Compound, Symmetry, System, Theory, Remark, Result
SiSe2, I-42d, "As on Si's site, in the growth that favours it most", r2SCAN+rVV10 with HSE06 band edges, further charges may be stable, formation energy with Fermi level at valence band top (charge +1) -0.29 eV; formation energy with Fermi level at valence band top (charge 0) 0.94 eV; formation energy with Fermi level at valence band top (charge -1) 2.51 eV; formation energy with Fermi level at valence band top (charge -2) 5.81 eV; formation energy with Fermi level at valence band top (charge -3) 9.00 eV
ZnSnP14, Pnma, "substitutional C on the P site (C_{P}), Wyckoff 8d, x = 0.02, y = 0.58, z = 0.85, optimal growth conditions for forming this defect", r2SCAN with HSE06 band edges, -, formation energy with Fermi level at valence band top (charge +1) 2.73 eV; formation energy with Fermi level at valence band top (charge 0) 2.36 eV; formation energy with Fermi level at valence band top (charge -1) 2.81 eV
CuInW2O8, C2/c, "substitutional Mg on the Cu site (Mg_{Cu}), in the growth limit that most favours this defect", r2SCAN with HSE06 band edges, further charges may be stable, formation energy with Fermi level at valence band top (charge +1) -0.46 eV; formation energy with Fermi level at valence band top (charge 0) 1.15 eV
orthorhombic AgInS2, -, "antisite In on the S sublattice (In_{S}), 4a site (0.09, 0.13, 0.38), most favorable growth conditions for the defect", r2SCAN with HSE06 band edges, further charges may be stable, formation energy with Fermi level at valence band top (charge +3) 0.65 eV; formation energy with Fermi level at valence band top (charge +2) 1.52 eV; formation energy with Fermi level at valence band top (charge +1) 1.65 eV; formation energy with Fermi level at valence band top (charge 0) 3.08 eV; formation energy with Fermi level at valence band top (charge -1) 4.77 eV
CaAlO(BO3), Ccc2, "antisite Al on the Ca sublattice (Al_{Ca}), in the growth limit that most favours this defect", r2SCAN with HSE06 band edges, -, formation energy with Fermi level at valence band top (charge +1) -2.32 eV; formation energy with Fermi level at valence band top (charge -1) 9.50 eV
ZnSe2O5, Pbcn, "Zn interstitial (Zn_{i}), equilibrated with the crystal's decomposition phases", r2SCAN with HSE06 band edges, further charges may be stable, formation energy with Fermi level at valence band top (charge +2) -0.84 eV; formation energy with Fermi level at valence band top (charge +1) 1.30 eV; formation energy with Fermi level at valence band top (charge 0) 3.42 eV
BaZrO3, I4/mcm, "substitutional Cl on the O site (Cl_{O}), 4a site (0, 0, 0.25), most favorable growth conditions for the defect", r2SCAN with HSE06 band edges, further charges may be stable, formation energy with Fermi level at valence band top (charge 0) 3.29 eV
Dy2O3, Ia-3, "Ru in an interstitial position (Ru_{i}), in the growth limit that most favours this defect", r2SCAN with HSE06 band edges, further charges may be stable, formation energy with Fermi level at valence band top (charge +4) -4.42 eV; formation energy with Fermi level at valence band top (charge +3) -3.77 eV; formation energy with Fermi level at valence band top (charge +2) -2.29 eV; formation energy with Fermi level at valence band top (charge +1) 1.27 eV; formation energy with Fermi level at valence band top (charge 0) 5.60 eV; formation energy with Fermi level at valence band top (charge -1) 10.17 eV